Nb$_{5}$AlC$_{2}$ (niobium aluminum carbide) (P$\bar{6}$m2, hexagonal) / vdW-DF2 / cell volume V (Z = 1): 126.3 Å³
Ba6PdTe3 (P-3m1) / r2SCAN+rVV10 / cell volume V: 471.1 Å³ / number of atoms in the cell: 10
TaNbMo2Al12 (Pmmm) / DFT-r2SCAN / cell volume V (16 atoms): 244.2 Å³
MgSc$_{2}$SnO$_{6}$ (magnesium scandium tin oxide) (P$\bar{3}$m1, trigonal) / MACE-MPA-0 (machine-learned potential) (remark: doubtful: it relaxed to a cell whose proportions differ from the given one's by over 8%) / cell volume V (10 atoms): 134.5 Å³